## monoclinic Rh$_{4}$Ge$_{3}$P [#6]
DFT (r2SCAN) results
mean Bader charge (Rh): -0.31 e
mean Bader charge (Ge): 0.43 e
mean Bader charge (P): -0.04 e

## quadruple perovskite BiCu$_{3}$Cr$_{4}$O$_{12}$ [#204]
r2SCAN+U results
states at Fermi level with spin-orbit coupling: 0.21 per eV per atom

## rhombohedral CaHfBi$_{2}$ [#166]
r2SCAN+rVV10 results
field gradient Vzz (Ca): 0.21 ×10²¹ V/m²
field gradient's asymmetry (Ca): 0.00
quadrupole coupling size (Ca): 0.206 MHz
highest NQR line (Ca): 0.044 MHz
field gradient Vzz (Hf): -6.51 ×10²¹ V/m²
field gradient's asymmetry (Hf): 0.00

## tetragonal Hf$_{2}$FePd$_{9}$ [#123]
DFT (r2SCAN) results
shear modulus: 86.7 GPa
Young's modulus: 226 GPa
Poisson ratio: 0.30
density: 12.4 g/cm³
hydrostatic bulk modulus: 190 GPa
universal anisotropy index: 0.41

## tetragonal TbBiO$_{2}$Cl$_{2}$ [#99]
hybrid DFT (HSE06) results
remark: 4f levels left out
calculated band gap: 3.89 eV

## MgHf2O5 [Cmcm], O vacancy, site 8f at 0 0.05 0.11
r2SCAN with HSE06 band edges results
remark: further charges may be stable
zero phonon line (hole capture at charge +1): 3.57 eV
relaxation energy (hole capture at charge +1): 1.37 eV
mean phonon energy (hole capture at charge +1): 48 meV
lower bound on the Huang Rhys factor (hole capture at charge +1): 28.4
classical barrier to nonradiative capture (hole capture at charge +1): 0.88 eV
emission peak if radiative (hole capture at charge +1): 2.19 eV

## malayaite (CaSnSiO$_{5}$), free holes
r2SCAN with spin–orbit coupling results
Seebeck coefficient at 300 K (doping 1e+18 per cm³): 713 μV/K
Seebeck coefficient at 300 K (doping 1e+19 per cm³): 514 μV/K
Seebeck coefficient at 300 K (doping 1e+20 per cm³): 317 μV/K
Seebeck coefficient at 300 K (doping 1e+21 per cm³): 127 μV/K

## tetragonal Sc$_{2}$Pt$_{9}$Ga [#123]
DFT-PBEsol results
remark: without LO-TO splitting
highest zone-center phonon: 265 cm-1

## orthorhombic InCl [#63], +1.5% biaxial strain in the (001) plane, other dimensions held
DFT-PBEsol results
lowest optical phonon at the zone centre (negative if imaginary): 23.08 cm⁻¹

## K5PdO2Br [P4/mmm], neutral K interstitial, 36-atom cell
DFT-PBEsol results
net spin moment of the cell: 0.946 μB
largest spin moment on one atom: 0.021 μB

## cotunnite-type SrH2 [Pnma], at 300 K
DFT (r2SCAN) results
cubic forces at classical thermal displacements percent of harmonic: 20
four phonon percent of heat carrying phonons scattering: 8
tunnelling percent of conductivity: 2

## orthorhombic Mg$_{2}$La$_{3}$In [#65]
DFT-PBEsol results
density of states within about 0.2 eV of the Fermi level: 1.052 states/eV per atom

## monoclinic Ni$_{2}$RhTe$_{3}$ [#11]
r2SCAN+rVV10 results
states at the Fermi level per eV per atom of its element (Ni 3d): 0.72
states at the Fermi level per eV per atom of its element (Rh 4d): 0.74
states at the Fermi level per eV per atom of its element (Te 5s): 0.017
states at the Fermi level per eV per atom of its element (Te 5p): 0.55

## monoclinic Sr$_{4}$Cu$_{2}$O$_{7}$ [#14], electrons in the conduction band
r2SCAN with spin–orbit coupling results
remark: The undoped crystal's own electrons and holes change the coefficient by 10 μV/K or more up to 10¹⁹ per cm³ at 900 K, and the second set's often at heavier doping and lower temperature too. Those values hang on the gap, and on giving electrons and holes the same relaxation time. r2SCAN usually makes a gap too narrow
Seebeck coefficient at 300 K (doping 1e+18 per cm³): -678 μV/K
Seebeck coefficient at 300 K (doping 1e+19 per cm³): -480 μV/K
Seebeck coefficient at 300 K (doping 1e+20 per cm³): -283 μV/K
Seebeck coefficient at 300 K (doping 1e+21 per cm³): -101 μV/K

## cubic ScZn$_{2}$ [#227]
r2SCAN+D3(BJ)-ATM results
volume: 16.3 Å³/atom

## TiO$_{2}$-B, native titanium interstitial (Ti$_{\mathrm{i}}$)
r2SCAN with HSE06 band edges results
remark: further charges may be stable
zero phonon line (hole capture at charge +3): 2.93 eV
relaxation energy (hole capture at charge +3): 0.78 eV
mean phonon energy (hole capture at charge +3): 72 meV
lower bound on the Huang Rhys factor (hole capture at charge +3): 10.7
classical barrier to nonradiative capture (hole capture at charge +3): 1.50 eV
emission peak if radiative (hole capture at charge +3): 2.16 eV